Computed values

SevenNet-0 (machine-learned potential) predicts that Zr2O (P42/mnm) (remark: doubtful: it relaxed to a cell whose proportions differ from the given one's by over 8%) has a mean atomic volume of 16.7 Å3/atom.